First-principles data

Pt5Co2Sn (No. 139) by r2SCAN meta-GGA -> unit-cell volume 238.3 Å³, number of formula units Z 2, volume per atom 14.89 Å³
FeAlGe (P4/nmm) by r2SCAN meta-GGA -> unit cell volume 87.18 Å³, number of atoms in the cell 6
ThRu3C (No. 221) by r2SCAN meta-GGA -> unit-cell volume 74.60 Å³, number of formula units Z 1
rock-salt InAs (Fm-3m) by GGA-PBEsol -> volume of the conventional unit cell (Z = 4) 179.6 Å³, volume per atom 22.45 Å³
CsCd2 (No. 63) by r2SCAN meta-GGA -> unit cell volume (12 atoms) 427.6 Å³, volume per atom 35.63 Å³
Bi4O4TeS (Cmmm) by HSE06 hybrid DFT -> unit cell volume 378.0 Å³, number of atoms in the cell 20
HfTi7N8 (No. 10) by GFN1-xTB (tight binding) -> conventional cell volume 147.9 Å³, number of formula units Z 1
Zr4SiGe (Imma) by GGA-PBEsol -> cell volume 462.9 Å³, number of formula units Z 4
K2NaLiSSe (No. 25) by r2SCAN meta-GGA -> volume of the unit cell 151.9 Å³, number of formula units Z 1, volume per atom 25.32 Å³
InAl3AsSb3 (No. 160) by GGA-PBEsol -> conventional cell volume (hexagonal axes) 696.3 Å³, number of atoms in the cell 24, volume per atom 29.01 Å³
Ca2SnS4 (No. 65) by r2SCAN+rVV10 -> cell volume (Z = 2) 348.2 Å³
Zr7Ti2O9 (P-62m) by r2SCAN+U -> unit cell volume 222.7 Å³, number of atoms in the cell 18
SrCaIr2O6 (No. 38) by LAK (remark: doubtful) -> volume of the unit cell (20 atoms) 245.4 Å³, volume per atom 12.27 Å³
cubic perovskite PbSnO3 by GGA-PBE -> unit cell volume (Z = 1) 71.49 Å³
Cd2Al2O5 (R3m) by r2SCAN meta-GGA -> unit cell volume (hexagonal axes) 314.8 Å³, number of atoms in the cell 27
Cu2PbPAs (No. 99) by GGA-PBE -> volume of the unit cell (5 atoms) 106.9 Å³, volume per atom 21.38 Å³